Calculated properties

Within PBEsol, MgCu$_2$TiTe$_4$ (No. 82) is found to have a calculated band gap of 0.52 eV.
RbCrSe2 (R-3m) was studied in OFR2, where its effective mass of electrons equals 0.41 mₑ.
Within SG4, In3GaTe4 (R3m) (remark: doubtful: it includes the strain energy of another functional's geometry) is found to have a formation energy per atom of -0.23 eV/atom.
Within r2SCAN with HSE06 band edges, a Zr atom occupying a Sc lattice site in Sr$_2$Sc$_2$(B$_2$O$_5$)(BO$_3$)$_2$ (No. 2) (in the growth regime where the defect forms most readily) (remark: further charges may be stable) is found to have a defect formation energy with E$_F$ halfway between the VBM and CBM of -0.16 eV.
EuPt (No. 194) was studied in HSE06, where its D(E) averaged from about 0.2 eV below to about 0.2 eV above E$_F$ equals 0.278 states/eV per atom, its degree of spin polarisation around E$_F$ equals 18.97 %, its modulus of rigidity (Hill average) equals 26.58 GPa, its Young's modulus (Voigt–Reuss–Hill average) equals 69.80 GPa, its c$_{11}$ equals 86.53 GPa and its c$_{12}$ equals 41.51 GPa.
Within r2SCAN+D3(BJ), ordered Hf$_{0.2}$Zr$_{0.8}$S$_{0.6}$Se$_{1.4}$ (No. 156) is found to have an atomic volume of 24.6 Å³ per atom.
Within HSE06+D3(BJ), an atomically thin sheet of ZrSnS$_2$Se$_2$ (No. 31) (2-layer stack) is found to have a calculated band gap of 0.66 eV.
SrCoN3 (C2/m) (at 300 K) was studied in r2SCAN, where its frequency at 50% cumulative lattice thermal conductivity for 100 nm grains equals 49 cm⁻¹ and its frequency at 90% cumulative lattice thermal conductivity for 100 nm grains equals 125 cm⁻¹.
A La atom occupying a Ba lattice site in CaAl2Si2-type BaCd$_2$As$_2$ (No. 164) was studied in HSE06, where its donor level (+/0) above E$_v$ equals 0.98 eV and its donor level (+/0) below E$_c$ equals 0.00 eV.
Within PBEsol, InAl$_2$Sb$_3$ (No. 44) is found to have a bulk modulus K of 50 GPa.
VW (No. 221) was studied in HISS, where its D(E) averaged from about 0.2 eV below to about 0.2 eV above E$_F$ equals 0.721 states/eV per atom, its mean Fermi velocity ⟨v$_F$⟩ equals 6.625 10⁵ m/s and its energy per atom referenced to the Cmmm structure equals 1.24 meV atom⁻¹.
Within PBEsol+DMFT, RuCoCuAl (No. 99) (+1.5% shear, axes [001] and [110]) is found to have a largest paramagnetic-state d-shell local moment at long times of 0.509 Bohr magnetons, a largest instantaneous d-electron local moment of 1.496 Bohr magnetons and a m*/m$_{band}$ of 1.602.
Within r2SCAN, ScCoSn (No. 63) is found to have a magnitude of e²qQ/h at the Co site of 11.6 MHz, a highest-frequency Co NQR line of 2.46 MHz, an electric field gradient V$_{zz}$ at Sn of 10.3 ×10²¹ V/m² and a tin electric field gradient (EFG) asymmetry parameter of 0.91.
Within r2SCAN, Ti3Al2 (R-3m) is found to have an electric field gradient V$_{zz}$ at Al of 1.37 ×10²¹ V/m², an aluminum electric field gradient (EFG) asymmetry parameter of 0.00, a magnitude of e²qQ/h at the Al site of 4.87 MHz and a highest-frequency Al NQR line of 1.46 MHz.
Within r2SCAN+D3(BJ)-ATM, Mg$_2$ZrO$_4$ (No. 12) is found to have a hole effective mass m$_h$* harmonically averaged over directions of 0.995 mₑ.
Within r2SCAN, CaO (calcia) (No. 194) (evaluated at temperature T = 600 K) is found to have a wavenumber below which vibrational modes carry 50% of the heat current of 147 cm⁻¹ and a wavenumber below which vibrational modes carry 90% of the heat current of 270 cm⁻¹.
Na$_2$PtS$_2$ (No. 71) (under uniaxial strain of +1.6% in the [010] direction) was studied in HSE06, where its atomic volume equals 20.3 Å³ per atom.
Within r2SCAN, Fe$_2$TiGa (No. 225) is found to have a minimum Fe–Ga interatomic distance of 2.58 Å and a minimum Fe–Ti interatomic distance of 2.58 Å.
BaLaCoO$_4$ (No. 8) was studied in r2SCAN+U, where its shear modulus equals 58.7 GPa, its Young's modulus (Y) equals 153 GPa, its Poisson ratio (ν) equals 0.30, its density ρ equals 6.74 g/cm^3, its bulk modulus B equals 130 GPa and its universal anisotropic index equals 0.28.
Within r2SCAN, NaTaS$_3$ (No. 15) is found to have an atomisation energy per atom including spin-orbit effects of 4.68 eV/atom.
Y$_4$ZnInO (No. 63) was studied in r2SCAN, where its magnitude of e²qQ/h at the In site equals 17.1 MHz, its highest-frequency In NQR line equals 2.65 MHz, its electric field gradient V$_{zz}$ at O equals 3.98 ×10²¹ V/m², its oxygen electric field gradient (EFG) asymmetry parameter equals 0.01, its magnitude of e²qQ/h at the O site equals 2.46 MHz and its highest-frequency O NQR line equals 0.739 MHz.
A (20-1)-oriented surface of Ca$_3$Ga$_2$Ge$_4$O$_{14}$ (calcium gallogermanate) (No. 5) (O-terminated, with Ca and O beneath, from the bulk band edges) was studied in HSE06, where its CBM depth below vacuum equals 2.33 eV.
Within r2SCAN, ZrHfPt (P4/nmm) (on the lattice of ZrTiPt) is found to have an average nearest-neighbour interatomic distance of 2.801 Å and an avg. NN distance at the Hf site (14 neighbors) of 3.049 Å.
La$_2$Pd$_5$Al$_3$ (No. 72) was studied in r2SCAN, where its mean Bader charge on lanthanum atoms equals 1.59 e, its mean Bader charge on palladium atoms equals -1.51 e and its mean Bader charge on aluminum atoms equals 1.46 e.